Compound & Symmetry & Method & Film's extinction coefficient k at 365 nm & Film's refractive index n at 365 nm \\
\hline
Ga3Mg5Na2 & I4/mmm & r2SCAN, with independent particles & 3.49 & 0.86 \\
Pd3CuO4 & Pmna & r2SCAN+U with the gap of HSE06, with independent particles & 1.00 & 3.67 \\